DFT results

PET-MAD-S 1.6+D3(BJ) (machine-learned potential) predicts that cubic NaLi3Cl4 (space group Pm-3m) has a cell volume V of 142.3 Å³, a number of formula units Z of 1 and a volume per atom of 17.79 Å³.
HSE06 gives monoclinic Au4Ag2Sn3 (space group C2/m) a conventional cell volume of 364.7 Å³, a number of atoms in the cell of 18 and a volume per atom of 20.26 Å³.
PBEsol gives orthorhombic TaSiC2 (space group Pmm2) a unit-cell volume of 45.79 Å³ and a number of atoms in the cell of 4.
r²SCAN+rVV10 gives hexagonal CsRbNi2I6 (space group P63/mmc) a unit cell volume of 702.0 Å³ and a number of formula units Z of 2.
HSE12 gives rhombohedral Cd3HgTe4 (space group R3m) a conventional cell volume (hexagonal axes) of 843.1 Å³ and a number of formula units Z of 3.
GFN1-xTB (tight binding) predicts that InGa2P3 (space group R3) has a cell volume (hexagonal axes, 36 atoms) of 843.8 Å³.
HISS gives tetragonal Ni2AuZn (space group P4/mmm) (remark: doubtful: the cell isn't fully relaxed) a unit cell volume (Z = 1) of 55.84 Å³.
EAM (force field) predicts that cubic FeCoAl2 (space group Fm-3m) has a volume of the conventional unit cell of 210.8 Å³ and a number of atoms in the cell of 16.
EAM (force field) predicts that B2 PdAl (space group Pm-3m) has a cell volume V of 32.17 Å³ and a number of formula units Z of 1.
HSE06 gives SrAu3Pb (space group P4/nmm) a volume of the unit cell of 253.8 Å³ and a number of formula units Z of 2.
HSEsol gives K7TlCa8Bi8Cl48 (space group P-3) a volume of the unit cell of 2310 Å³, a number of atoms in the cell of 72 and a volume per atom of 32.09 Å³.
r2SCAN predicts that hexagonal BaMg3O4 (space group P63/mmc) has a unit cell volume (16 atoms) of 187.5 Å³ and a volume per atom of 11.72 Å³.